r2SCAN+rVV10 gives olivine-type Ca2GeS4 a S rms displacement from equilibrium along a, ⟨u_a²⟩^(1/2), at 298 K of 0.118 Å, a S rms displacement from equilibrium along b, ⟨u_b²⟩^(1/2), at 298 K of 0.116 Å and an rms displacement of S along c at 298 K of 0.104 Å.
r2SCAN+rVV10 predicts that sulvanite-type NbCu3Te4 (elements: metals) has a minimum anti-site pair energy of 2.86 eV.
r2SCAN+U predicts that BaCuF4 (space group I4/mcm) has an unsigned quadrupole coupling constant (QCC) of Cu of 73.6 MHz, a highest ν_NQR(Cu) of 36.8 MHz, a fluorine electric field gradient (V_zz) of 8.73 ×10²¹ V/m² and a (V_xx − V_yy)/V_zz at the F site of 0.30.
r2SCAN meta-GGA predicts that cadmium diarsenide (CdAs2) (space group P2_1/c) has a volume per atom of 28 Å3/atom.
r2SCAN+rVV10 predicts that Fr2NaCmI6 (space group Fm-3m) has a nearest-neighbour distance d(Cm–I) of 3.05 Å, a nearest-neighbour bond length d(Na–I) of 3.07 Å and a nearest-neighbour bond length d(Fr–I) of 4.32 Å.
r2SCAN+U predicts that the BaCa3Ni4S8O32 (11-1) surface (space group C2) has a surface energy γ of 0.6 J m-2.
LAK predicts that RhCoMnHf (space group F-43m) has a mean density of states in a window of roughly ±0.2 eV centred on E_F of 0.249 states/eV per atom, an avg. Fermi velocity v_F of 5.128 10⁵ m/s, a spin polarisation of the electronic states near the Fermi level of 88.55 % and a max. atomic spin moment m_s of 3.860 μB.
r2SCAN meta-GGA gives K2HAsO4·6H2O (space group Cc) a second-order elastic constant C44 of 7.5 GPa, a second-order elastic constant C55 of 8.1 GPa, a second-order elastic constant C66 of 10.7 GPa, a second-order elastic constant C15 of 1.6 GPa, a second-order elastic constant C25 of -0.9 GPa and a second-order elastic constant C35 of -0.5 GPa.
r2SCAN meta-GGA predicts that Ir2NbTi3 (space group Cmmm) has a mean atoms-in-molecules (AIM) basin volume for Ti of 9.7 Å³, a mean atoms-in-molecules (AIM) basin volume for Nb of 18.1 Å³ and a mean atoms-in-molecules (AIM) basin volume for Ir of 22.5 Å³.
HISS predicts that Y4Zr (space group I4/m) has a volume per atom of 32 Å3/atom.
r2SCAN meta-GGA gives TcThRbN4 (space group P2_1/m) an electron effective mass along an axis tilted 13 degrees from [10−1] of 1.2 m_e, an effective mass of electrons along the crystallographic b axis of 1.5 m_e and an electron effective mass along [101] of 3.5 m_e.
r2SCAN meta-GGA predicts that Ca4Cu (space group C2/m) has a plasma energy of 3.10 eV, a r.m.s. Fermi speed of 4.00 ×10⁵ m/s, a resistivity–mean free path product (ρλ) of 21.9 ×10⁻¹⁶ Ω m², a lowest plasma frequency ω_p of 2.92 eV, an ω_p,max of 3.31 eV and a best-axis ρλ of 19.8 ×10⁻¹⁶ Ω m².
r2SCAN+U gives MnLa2O5 (space group P2_1/c) an electron density-of-states effective mass of 1.9 m_e, a conduction-band effective DOS at 300 K of 6.7e+19 per cm³, a ΔE to next CB (same spin) of 0.14 eV, an effective hole mass of 5.2 m_e, a valence band DOS mass of 4.6 m_e and a valence band effective density of states N_v at 300 K of 2.5e+20 per cm³.
r2SCAN meta-GGA predicts that Zn2Cu3Sc (space group P6_3/mmc) has an absorption cross section per unit volume of a small sphere in water from 400 to 700 nm of 24 μm²/μm³ and an absorption cross section per unit volume of a small sphere in water from 700 to 1350 nm of 3.8 μm²/μm³.
PBEsol with spin–orbit coupling gives SnAuCu (space group I4/mmm) a Δ_SC of 0.049 meV, a superconducting London penetration depth of 34 nm, a coherence length of 3000 nm, a Sommerfeld constant γ including the electron-phonon factor (1 + λ) of 3.2 mJ/(K² mol of formula units), a sum of the spin-up and spin-down DOS at the Fermi energy of 0.31 per eV per atom and an ω_p of 7.0 eV.
r2SCAN meta-GGA predicts that Al2Nb7Sc3 (space group P4/mmm) has a calculated energy gap of 0.0 eV.
r2SCAN0 gives CaHgO2 (space group Cmcm) a volume per atom of 21 Å3/atom.
BEEF-vdW gives Rb2BeO2 (space group I4/mmm) an elastic stiffness coefficient c13 of 16.68 GPa, an elastic stiffness coefficient c33 of 62.57 GPa, an elastic stiffness coefficient c44 of 5.19 GPa, a Voigt-Reuss-Hill Poisson ratio ν_VRH of 0.324, a polycrystalline longitudinal sound velocity of 3.465 km s⁻¹ and a transverse wave speed c_T in a polycrystalline solid of 1.768 km s⁻¹.
r2SCAN+rVV10 predicts that Rh2Te2BrCl (space group Cm) has a m_e* of 0.49 m_e.
HSE06 hybrid DFT predicts that Mg on Hf's site next to Ti on Hf's site in HfZrO4 (space group Pc) (an ordered alloy) (remark: the host may rearrange around Mg_Hf–Ti_Hf(+2); the host may rearrange around Mg_Hf(+1); a lower state of Mg_Hf(+1) may be missing) has an E_bind ((Mg_Hf–Ti_Hf) (q = +2) from Mg_Hf (q = +1) + Ti_Hf (q = +1), positive if bound) of 0.30 eV.
B1WC gives chalcopyrite AgAlSe2 (space group I-42d) a calculated largest spacing between adjacent energy levels near the Fermi level of 2.187 eV and a calculated E_LUMO − E_HOMO of 2.187 eV. In experiments on it, the band gap is 2.55 eV (chalcopyrite).
r2SCAN meta-GGA predicts that Hf3SiO8 (space group I-42m) (remark: signs depend on the cell's orientation) has an electronic contribution to the Pockels coefficient r41 of -0.55 pm/V and an electronic contribution to the Pockels coefficient r63 of -0.52 pm/V.
r2SCAN with HSE06 band edges gives a native titanium interstitial in Ti2Sr5N6 (space group C2/c) (remark: further charges may be stable) a no-phonon line energy for hole trapping by the defect in charge state +3 of 1.59 eV, a d_FC (hole capture, initial charge state +3) of 1.53 eV, a ⟨ħω⟩ (h⁺ capture, initial q = +3) of 30 meV and a classical activation energy for non-radiative capture of a hole by the defect with charge +3 of 0.00 eV.
r2SCAN with HSE06 band edges predicts that the oxygen vacancy in TmRbP4O12 (space group P2_1/c) (crystallographic site 4e, x/a = 0.16, y/b = 0.71, z/c = 0.1) has a full width at half maximum of the emission band at 300 K for electron capture at charge +1 of 0.99 eV.
r2SCAN+rVV10 with HSE06 band edges predicts that Pm-3m TmIn3(111) on R-3m CuAlO2(11-20), fit 3 (remark: this method failed a lab check: a barrier's change between two metals on one substrate; 4f levels left out) has an electron Schottky barrier of 1.53 eV and a hole Schottky barrier of 1.97 eV.
WC predicts that Ta3S4 (space group P63/m) has a mean density of states in a window of roughly ±0.4 eV centred on E_F of 0.394 states/eV per atom.
HSE06 hybrid DFT gives a native tantalum interstitial in T-yttrium orthotantalate (remark: further charges may be stable) a (+/0) thermodynamic transition level above the valence band edge of 4.80 eV, a (+/0) thermodynamic transition level below the conduction band edge of 1.25 eV, a (0/−) thermodynamic transition level above the valence band edge of 4.96 eV and a (0/−) thermodynamic transition level below the conduction band edge of 1.09 eV.
r2SCAN meta-GGA gives Mg2Co3Si (space group R-3m) a G of 77 GPa and a Young modulus of 193 GPa.
HSE12 gives half-Heusler PtMgSb (remark: without LO-TO splitting) a highest optical phonon frequency at Γ of 243 cm^-1.
HSE06 hybrid DFT predicts that Ag15P4S16Cl3 (space group I-43d) (-3% biaxial strain in the (110) plane) has a density ρ of 4.751 g/cm³, an average nearest-neighbor distance ⟨d_NN⟩ of 2.281 Å, a d_min(Cl–first shell) of 2.608 Å, a distance from chlorine to the furthest atom in its first coordination sphere of 2.676 Å and a strain along the (110) plane normal of 3.564 %.
r2SCAN meta-GGA predicts that the B2 AuMg (100) surface (space group Pm-3m) (terminated by half a plane of Au over Mg) has a surface energy γ of 1.2 J m-2.
r2SCAN meta-GGA gives ZnPdY6 (space group I4/mmm) (remark: metallic, and in good metals electrons carry most of the heat) a bulk modulus divided by modulus of rigidity of 1.88, a longitudinal speed of sound of 4.09 km s⁻¹, a sound velocity v_T (shear mode) of 2.28 km s⁻¹, an average sound velocity of 2.54 km s⁻¹, a T_Debye of 249 K and an amorphous limit of the lattice thermal conductivity of 0.52 W/mK.